Calculated properties

orthorhombic BaAg4Te3 in #63 by r2SCAN+rVV10 => density 7.14 g/cm³, cohesive energy 3.38 eV/atom
half-Heusler ZrCoBi by r2SCAN+rVV10 => density 10.20 g/cm³, energy above competing phases -93 meV/atom, cohesive energy 4.94 eV/atom
Heusler CuAuZn2 in Fm-3m by GGA-PBEsol => density 11.66 g/cm³, states at Fermi level 0.24 per eV per atom
VSiAs in I4mm by r²SCAN => density 6.29 g/cm³, energy above competing phases 217 meV/atom, cohesive energy 4.33 eV/atom, states at Fermi level 0.32 per eV per atom